Calculations on CeRu₃B₂ (space group P6/mmm, #191) with DFT-r2SCAN yield a volume of the conventional unit cell of 78.84 Å³, a number of atoms in the cell of 6 and a volume per atom of 13.14 Å³. Calculations on CoNi$_3$Si$_8$ (space group #221) with GFN1-xTB (tight binding) yield a cell volume V of 174.1 Å³ and a number of atoms in the cell of 12. With DFT-r2SCAN, we obtain for CoPd$_6$Zn (space group #123) a unit cell volume (8 atoms) of 114.9 Å³. Calculations on β-Li2TiO3 (space group C2/c) with DFT-r2SCAN yield a conventional cell volume (48 atoms) of 421.9 Å³.